Simulation summary

- Ag2MgTeS4 (Imma): DFT (r2SCAN) real part of the relative permittivity at 633 nm 9.0, optical dielectric constant (imaginary part, 633 nm) 19
- La2SiP (Cmcm): r²SCAN+rVV10 real part of the relative permittivity at 633 nm 7.4, optical dielectric constant (imaginary part, 633 nm) 11